## tetragonal GaTi$_3$ (space group No. 139)
r2SCAN results
volume of the unit cell (Z = 4): 260.5 Å³

## monoclinic VCsCl$_6$ (space group No. 12)
r2SCAN results
volume of the unit cell (Z = 2): 492.0 Å³

## trigonal ReTaS$_3$Te (space group No. 156)
r2SCAN+D3(BJ) results
remark: doubtful
volume of the unit cell (Z = 1): 123.4 Å³

## Ni7SnO16 (space group P-3m1)
r2SCAN+U+rVV10 results
volume of the unit cell (Z = 1): 241.2 Å³
volume per atom: 10.05 Å³

## orthorhombic Cu$_3$Ba$_2$O$_5$ (space group No. 65)
SevenNet-0 (machine-learned potential) results
volume of the unit cell: 309.8 Å³
number of atoms in the cell: 20

## monoclinic nitrogen dioxide (NO$_2$) (space group No. 11)
r2SCAN+D4 results
volume of the unit cell: 153.7 Å³
number of atoms in the cell: 12

## orthorhombic Al$_4$NiPtAgIr (space group No. 47)
LDA results
volume of the unit cell (Z = 1): 108.0 Å³
volume per atom: 13.50 Å³

## tetragonal lanthanum niobate (LaNbO$_4$) (space group No. 115)
SevenNet-0 (machine-learned potential) results
volume of the unit cell: 75.50 Å³
number of atoms in the cell: 6

## Ti2C (space group R-3m)
PET-OMAD-S (machine-learned potential) results
volume of the unit cell (hexagonal axes, Z = 3): 116.5 Å³

## rhombohedral Sc$_2$GeS (space group No. 166)
r2SCAN results
volume of the unit cell (hexagonal axes, 12 atoms): 233.8 Å³

## monoclinic CdBi$_2$S$_4$ (space group No. 12)
r2SCAN+D4 results
volume of the unit cell (Z = 4): 687.1 Å³

## monoclinic Al$_4$P$_2$NAs (space group No. 6)
PET-OMat-S (machine-learned potential) results
volume of the unit cell: 147.6 Å³
number of formula units Z: 1

## InAl5N6 (space group P3m1)
PBEsol results
volume of the unit cell: 134.9 Å³
number of formula units Z: 1

## cubic Rb$_4$Br$_3$F (space group No. 221)
revPBE results
volume of the unit cell (Z = 1): 322.1 Å³

## CuScTi2S6 (space group P1)
r2SCAN results
volume of the unit cell: 195.3 Å³
number of formula units Z: 1

## monoclinic Al$_2$Co$_3$WTi$_2$Ge (space group No. 6)
PBEsol results
volume of the unit cell: 120.5 Å³
number of atoms in the cell: 9
volume per atom: 13.39 Å³

## triclinic PbSnCd$_2$P$_3$As (space group No. 1)
r2SCAN results
volume of the unit cell: 215.8 Å³
number of formula units Z: 1
volume per atom: 26.97 Å³

## orthorhombic Sr$_3$SiO (space group No. 62)
r2SCAN+rVV10 results
volume of the unit cell: 506.8 Å³
number of formula units Z: 4

## Ca3SmSb3 (space group Cc)
r2SCAN+rVV10 results
volume of the unit cell (28 atoms): 836.4 Å³
volume per atom: 29.87 Å³

## orthorhombic GeRu$_2$O$_7$ (space group No. 62)
r2SCAN+rVV10 results
volume of the unit cell: 440.4 Å³
number of formula units Z: 4

## triclinic FeSiF6 (space group P-1)
r2SCAN+U results
volume of the unit cell: 91.60 Å³
number of atoms in the cell: 8
volume per atom: 11.45 Å³

## hexagonal Ag$_2$Ti (space group No. 191)
PBEsol results
volume of the unit cell (Z = 1): 49.37 Å³
volume per atom: 16.46 Å³

## melilite-type Be$_2$La$_2$GeO$_7$
HSE06 results
volume of the unit cell: 291.1 Å³
number of atoms in the cell: 24

## rhombohedral SnSi$_4$ (space group No. 160)
r2SCAN+SOC results
volume of the unit cell (hexagonal axes): 684.4 Å³
number of atoms in the cell: 30

## Mo4S3Se5 (space group Pm)
GFN1-xTB (tight binding) results
remark: doubtful: it relaxed to a cell whose proportions differ from the given one's by over 8%
volume of the unit cell: 232.3 Å³
number of atoms in the cell: 12

## monoclinic Mo$_2$WNb$_2$S$_{10}$ (space group No. 8)
r2SCAN+D3(BJ)-ATM results
volume of the unit cell: 557.1 Å³
number of atoms in the cell: 30

## hexagonal tantalum diselenide (TaSe$_2$) (space group No. 194)
vdW-DF-C09 results
volume of the unit cell: 131.0 Å³
number of formula units Z: 2
volume per atom: 21.84 Å³

## trigonal caesium sulphate (Cs$_2$SO$_4$) (space group No. 164)
r2SCAN results
volume of the unit cell (Z = 2): 294.3 Å³

## Al8As7Sb (space group Pm)
PET-OMat-S (machine-learned potential) results
volume of the unit cell: 389.0 Å³
number of formula units Z: 1
volume per atom: 24.31 Å³

## C14 Ru$_2$Sc
PBE results
volume of the unit cell (12 atoms): 196.7 Å³

## Pt8InGa2 (space group C2/m)
r2SCAN results
volume of the unit cell (22 atoms): 343.2 Å³
volume per atom: 15.60 Å³

## rhombohedral TaV$_2$TiC$_4$ (space group No. 160)
PBEsol results
volume of the unit cell (hexagonal axes): 230.3 Å³
number of atoms in the cell: 24